Simulation summary

Within PBEsol, Sr2PBr (I4_1/amd) is found to have a ΔHf of -1.62 eV/atom.
Mg2SrI6 (C2/m) was studied in r²SCAN+rVV10, where its ΔHf equals -1.43 eV/atom.
Within WC, YTeH (P6_3/mmc) is found to have a ΔHf of -1.25 eV/atom.
Within r2SCAN, Nb2ScB6 (P6/mmm) is found to have a ΔHf of -0.91 eV/atom.
Hf2IrPtCu2Al2 (P-4m2) was studied in PET-MAD-S 1.6 (machine-learned potential), where its ΔHf equals -0.73 eV/atom.
Within MACE-MPA-0 (machine-learned potential), Mn4Fe8NiPt (C2) is found to have a ΔHf of 0.02 eV/atom.
Within r²SCAN+rVV10, BeK2SiSe4 (Fddd) is found to have a ΔHf of -1.05 eV/atom.
Rh2TiSc (P4/mmm) was studied in PET-OMat-S (machine-learned potential), where its ΔHf equals -0.86 eV/atom.
Within BLYP, AlLiYLa (P4mm) (remark: doubtful: it includes the strain energy of another functional's geometry) is found to have a ΔHf of -0.21 eV/atom.
Ruddlesden-Popper ZrBa2S4 was studied in optB88-vdW, where its ΔHf equals -2.11 eV/atom.
Within r²SCAN+U+rVV10, VTaO5 (P2_1/c) is found to have a ΔHf of -2.70 eV/atom.
Within PET-MAD-S 1.6 (machine-learned potential), AlCdAgTe3 (Cm) is found to have a ΔHf of -0.48 eV/atom.
Within optB88-vdW, HfZrRu2Sb2 (P-4m2) is found to have a ΔHf of -0.47 eV/atom.
NiPtAuTa (I-4m2) was studied in r2SCAN, where its ΔHf equals -0.32 eV/atom.
Within LDA, GeV2C2Sn (P3m1) (remark: doubtful: it includes the strain energy of another functional's geometry) is found to have a ΔHf of 0.77 eV/atom.
AgGeSiP3 (Cm) was studied in OFR2, where its ΔHf equals -0.06 eV/atom.
Within r2SCAN, YSc4Ru5 (P4/mmm) is found to have a ΔHf of -0.49 eV/atom.
SnHf2Mg (P4/mmm) was studied in revTPSS, where its ΔHf equals -0.22 eV/atom.
TiZr2O6 (P4_2/mnm) was studied in HSE06, where its ΔHf equals -3.40 eV/atom.
Within TM, Mg4Ca3 (P6_3/m) (remark: doubtful: it includes the strain energy of another functional's geometry) is found to have a ΔHf of -0.01 eV/atom.
Within r²SCAN+U+rVV10, VAgTl2Br6 (P-1) is found to have a ΔHf of -0.88 eV/atom.
Within PBE0, InKSe2 (C2/c) is found to have a ΔHf of -1.06 eV/atom.
HgP2 (Pna2_1) was studied in LDA (remark: doubtful: it includes the strain energy of another functional's geometry), where its ΔHf equals 0.00 eV/atom.
In2Fe3La12 (I4/mmm) was studied in r2SCAN, where its ΔHf equals -0.08 eV/atom.